First-principles data

At the spin-polarised G0W0@r²SCAN (with r²SCAN+U's spin-orbit coupling added) level, TaVO4 in I41md (start: r²SCAN) shows a CBM spin splitting (G0W0+SOC, r²SCAN starting point) of 0.61 eV and an E(lowest empty d) − E_CBM (G₀W₀/r²SCAN + SOC) of 0.00 eV.